Computed values

r²SCAN + spin-orbit coupling predicts that GaFeMn in Pnma has a spin contribution to the magnetization of 1.69 T.
r²SCAN + spin-orbit coupling predicts that SnCu4Ti in F-43m has a spin contribution to the magnetization of 0.26 T.
r²SCAN + spin-orbit coupling gives IrNi3Co2 in Cmmm a spin contribution to the magnetization of 1.21 T.
r²SCAN + spin-orbit coupling predicts that MnW4Nb5 in P4/mmm has a spin contribution to the magnetization of 0.07 T.
r²SCAN + spin-orbit coupling gives Co5LaP2 in Immm a spin contribution to the magnetization of 0.26 T.
r²SCAN + spin-orbit coupling gives SnRu2Mg in Fm-3m a spin contribution to the magnetization of 0.12 T.